Calculated properties

crystal  symmetry  case  method  remark  calculated band gap [eV]
cubic MgTaRu2  Fm-3m, no. 225  -  r2SCAN+SOC  -  0.0
hexagonal Ba2AgCuP2  P-6m2, no. 187  -  HISS  doubtful  0.7
orthorhombic Mg3(OH)2F4  Pnnm, no. 58  -  HSE  -  7.9
Na2Mg(CO3)2  R-3  -  GW (G₀W₀@r2SCAN)  -  8.8
tetragonal Ga4P2AsSb  I-4, no. 82  -  HSE  -  1.5
orthorhombic BaYAuTe3  Cmcm, no. 63  fixed BaLaAuTe3 cell  HSE  -  1.4
monoclinic C2H12ClNNa2O8P2  P21/m, no. 11  -  HSE  -  7.0
tetragonal Hf2WAu  P4/mmm, no. 123  -  r²SCAN  -  0.0
B2 MnZn  Pm-3m  -  PBEsol+DMFT  -  0.0
rhombohedral Zn2GeO3  R3c, no. 161  -  r²SCAN  -  2.3
monoclinic ZnSn2  C2/m, no. 12  -  HSE  -  0.0
diaspore (AlO(OH))  -  -  HSE  -  7.7